Simulation summary

compound	symmetry	system	theory	remark	result
orthorhombic ZrTi3N	Cmcm	(010) slab	r2SCAN meta-GGA	-	surface energy 1.80 J/m2
P-3m1 La2O3(01-11) on Pna21 MgSiN2(010)	-	-	r²SCAN+rVV10	-	work of separation 1.90 J/m²; shortest distance across 1.68 Å; interface dipole -1.03 eV
monoclinic Ca2ScPuO6	P21/c	-	r2SCAN meta-GGA	-	sizes of spin moments (with spin-orbit coupling, Pu) 2.54 μB; net spin moment (with spin-orbit coupling) 2.84 μB per formula unit
Ba8Sr2Ca	C2/m	-	r2SCAN meta-GGA	-	magnetic moment 0.00 μB/atom
orthorhombic Sb4Se3	Pnma	pressurized to 1.5 GPa	r²SCAN+D3(BJ)	-	lowest optical phonon at the zone centre (negative if imaginary) 18.94 cm⁻¹
KAg2YCl6	R-3	-	r2SCAN meta-GGA	-	volume 30.0 Å³/atom
tetragonal PdCuAl2	P4/mmm	-	r2SCAN meta-GGA	-	electrons per atom (filled shells, Pd 4d) 9.4; band centre from the Fermi level (filled shells, Pd 4d) -4.56 eV; electrons per atom (filled shells, Cu 3d) 9.7; band centre from the Fermi level (filled shells, Cu 3d) -4.05 eV; electrons per atom (filled shells, Al 3p) 2.4; band centre from the Fermi level (filled shells, Al 3p) -4.49 eV
orthorhombic Pd3GaSn2	Cmcm	119Sn Mössbauer spectroscopy	r2SCAN meta-GGA	-	isomer shift against CaSnO3 or SnO2 (Sn) 1.97 mm/s; quadrupole splitting (Sn) 0.65 mm/s; field gradient Vzz (Sn) -7.06 ×10²¹ V/m²; field gradient's asymmetry (Sn) 0.80
tetragonal Sr2Ca2SbAsO	I4mm	at T = 600 K	r²SCAN+rVV10	-	lattice thermal conductivity 1.8 W/(m K); isotopically pure lattice thermal conductivity 1.8 W/(m K); lattice thermal conductivity in 100 nm grains 1.5 W/(m K); lattice thermal diffusivity 1.2 mm²/s; isochoric heat capacity 1.57 MJ/(m³ K); heat capacity weighted anharmonic linewidth percent of frequency 4.5
non-crystalline B57N31H12 (2.640 g/cc)	-	-	r²SCAN+rVV10	a learned potential made the glass	mean Born charge (B) 1.23 e; mean Born charge (H) -0.13 e; mean Born charge (N) -2.23 e
BaIn	R-3m	-	r²SCAN+rVV10	-	largest atomic moment 0.07 μB; magnetisation 0.00 T; size of the spin polarisation at Fermi level 0.00 %; lead of parallel spins over the best other order -12 meV per magnetic atom
tetragonal LuZnGa2	P4/mmm	-	DFT (PBEsol)	-	lowest optical phonon at the zone centre (negative if imaginary) 93.01 cm⁻¹; resistivity from phonons at 300 K (in the basal plane) 11.95 μΩ cm; resistivity from phonons at 300 K (along c) 10.89 μΩ cm; electron-phonon coupling constant λ 0.334; electrons' mean free path at 300 K 12.54 nm